compound & space group & theory & critical strain at the ideal tensile strength [%] & theoretical tensile strength σ_max in the cubic [001] direction [GPa] \\
\hline
V6GeSi & Pm-3 & r²SCAN & 24 & 31.9 \\